[DFT-r2SCAN] Ag5 La4 Ni2 [P2/m, monoclinic]: interband contribution to ε_2 at 0.5 eV = 76, interband contribution to ε_2 at 0.75 eV = 43, interband contribution to ε_2 at 1 eV = 34, interband contribution to ε_2 at 1.25 eV = 26, interband contribution to ε_2 at 1.5 eV = 21, interband contribution to ε_2 at 2 eV = 15
[DFT-r2SCAN] Pt1 Zn3 [Pmmn, orthorhombic]: interband contribution to ε_2 at 3 eV = 12, interband contribution to ε_2 at 5 eV = 7.0